r²SCAN predicts that MgIn₂Se₂S₂ (R3̄m, rhombohedral) has a unit cell volume (hexagonal axes) of 552.7 Å³ and a number of atoms in the cell of 21.

r²SCAN gives RbHg₂AsBr₂ (P4̄m2, tetragonal) a unit cell volume (Z = 1) of 204.2 Å³.

r2SCAN+U predicts that Zn₁₁Fe₆Sn₆O₃₂ (R32, rhombohedral) has a unit cell volume (hexagonal axes, Z = 3) of 1891 Å³.

PBE+D3(BJ) gives Ga₄Te₂SeS (P3m1, trigonal) a unit cell volume of 423.6 Å³ and a number of atoms in the cell of 16.